At the r2SCAN level, a (1 1 2)-oriented Pt2SmGe2 surface (P4/nmm, no. 129) shows a workfunction of 4.17 eV.
According to r2SCAN, VCrBaOS2 (Imma, no. 74) has a theoretical density of 4.87 g/cm³, an E_coh per atom of 4.98 eV atom⁻¹ and a density of states at the Fermi level of 0.096 per eV per atom.
According to r2SCAN+rVV10, PtBi2O6 (P321, no. 150) has a theoretical density of 9.56 g/cm³, an E_compound − E_competing phases of 33 meV atom⁻¹ and an E_coh per atom of 4.17 eV atom⁻¹.
According to r2SCAN+rVV10, Ga2MgS4 (R-3m, no. 166) has a hydrostatic bulk modulus of 38.7 GPa.
According to r2SCAN, Cs2SiF6 (Fm-3m, no. 225) has a B/G of 2.78, a compressional wave velocity of 2.76 km/s, a transverse speed of sound of 1.36 km/s, an average speed of sound of 1.53 km/s, a T_Debye of 169 K and a κL,min of 0.42 W/m-K.
According to r2SCAN, a neutral Al monovacancy in sapphire (Al2O3) (Al-rich) has a formation energy before geometry optimization of 14.28 eV and a variation of the total magnetic moment of 3 μ_B.
According to r2SCAN, GaZn2 (Fd-3m, no. 227) has an ε′(633 nm) of -46 and an ε″(633 nm) of 19.
At the r2SCAN level, Zn3LiRbO4 (Cm, no. 8) shows an avg. Bader charge (Rb) of 0.81 e, an avg. Bader charge (Li) of 0.89 e, an avg. Bader charge (Zn) of 1.24 e and an avg. Bader charge (O) of -1.36 e.
According to r2SCAN, NiCoLaP2 (I-4m2, no. 119) (remark: metallic, and in good metals electrons carry most of the heat) has a B/G of 1.86, a compressional wave velocity of 5.61 km/s, a transverse speed of sound of 3.14 km/s, an average speed of sound of 3.49 km/s, a T_Debye of 411 K and a κL,min of 1.0 W/m-K.
According to r2SCAN, Ba2Cu2O3 (C2/m) has an atomic volume of 21.1 A^3/atom.
At the r2SCAN+rVV10 level, Nb2HfTe6 (C2/m, no. 12) shows a magnetic moment of 0.00 μB per atom.
According to HSE06, PdAs2F12 (P-1, no. 2) has a theoretical Eg (direct) of 2.97 eV and a theoretical electronic band gap Eg with SOC included of 2.95 eV.
According to r2SCAN, Cr2As (P4/nmm, no. 129) has an interband part of Im ε(ω) at a photon energy of 0.5 eV of 55, an interband part of Im ε(ω) at a photon energy of 0.75 eV of 28, an interband part of Im ε(ω) at a photon energy of 1 eV of 27, an interband part of Im ε(ω) at a photon energy of 1.25 eV of 21, an interband part of Im ε(ω) at a photon energy of 1.5 eV of 20 and an interband part of Im ε(ω) at a photon energy of 2 eV of 12.
According to r2SCAN+rVV10, RbNaReBr6 (P-31c) has a hole effective mass in the ab plane of 5.7 m_e and a c-axis hole effective mass of 20 m_e.
At the a thermal average over PBEsol's bands (fitted to HSE06's) level, SrAs2O6 (P-31m, no. 162) shows an electron conductivity effective mass (HSE06) of 0.468 m_e.
According to r2SCAN, Al3Pt4Mg (Pmma, no. 51) has a bare conduction-electron plasma energy Ep of 6.05 eV, a smallest principal Drude plasma energy ħω_p of 4.85 eV, a ħω of the lowest plasmon of 19.36 eV, a localized surface plasmon resonance quality factor −ε1/ε2 at 633 nm of 0.74, a solar-weighted absorptance of an optically thick sample of 33 % and a daylight transmittance of a 10 nm film of 34 %.
According to r2SCAN+rVV10 shifted to the HSE06 gap, C9H11CuNO3 (P-1, no. 2) has a RI (long-wavelength limit) of 1.68, a high-frequency dielectric constant of 2.81, a n at 589 nm of 1.71, a long-wavelength Δn of 0.210, a Δn at 589 nm of 0.232 and an Abbe coefficient of 32.
At the r2SCAN level, Rh6CrV3 (P2_1/m, no. 11) shows a number of electrons in occupied 3d states per V atom of 3.8, a mean energy of the filled vanadium 3d states measured from the Fermi level of -2.01 eV, a number of electrons in occupied 3d states per Cr atom of 4.9, a mean energy of the filled chromium 3d states measured from the Fermi level of -2.12 eV, a number of electrons in occupied 4d states per Rh atom of 8.2 and a mean energy of the filled rhodium 4d states measured from the Fermi level of -3.13 eV.
At the PBEsol level, NaCrHfTe4 (Cm) shows a magnetic moment of 0.43 μB per atom.
According to r2SCAN with spin–orbit coupling, electrons in orthorhombic BaSi2 (Pnma) (remark: The undoped crystal's own electrons and holes change the coefficient by 10 μV/K or more up to 10¹⁸ per cm³ at 900 K, and the second set's often at heavier doping and lower temperature too. Those values hang on the gap, and on giving electrons and holes the same relaxation time. r2SCAN usually makes a gap too narrow. HSE06 gives these bands a gap of 1.28 eV) has a S at carrier concentration 1e+18 cm⁻³ and T = 300 K of -529 μV/K, a S at carrier concentration 1e+19 cm⁻³ and T = 300 K of -336 μV/K, a S at carrier concentration 1e+20 cm⁻³ and T = 300 K of -177 μV/K and a S at carrier concentration 1e+21 cm⁻³ and T = 300 K of -84 μV/K.
According to HSE06, C incorporated on the O sublattice in TmRbO2 (R-3m, no. 166) (remark: further charges may be stable; 4f levels left out) has a (0/4+) CTL above the VBM of 2.32 eV, a (0/4+) CTL below the CBM of 2.84 eV, a (−/0) CTL above the VBM of 3.50 eV, a (−/0) CTL below the CBM of 1.66 eV, a (2−/−) CTL above the VBM of 4.23 eV and a (2−/−) CTL below the CBM of 0.93 eV.
At the r2SCAN with spin–orbit coupling level, Fe9Mo2Ta (R-3m, no. 166) shows a magnetization due to electron spin of 1.59 T.
According to optB86b-vdW, Mo2BC (Cmcm, no. 63) has an elastic stiffness constant C33 of 569 GPa, an elastic stiffness constant C44 of 171 GPa and an elastic stiffness constant C66 of 178 GPa.
At the r2SCAN+D4 with the gap of HSE06, with independent particles level, SbOF (P2_1/c, no. 14) (gap: HSE06, wavelength: 193, period: 100, width: 30, height: 150) shows a thin-film refractive index (n) at λ = 193 nm of 2.28 and a k_film(193 nm) of 0.77.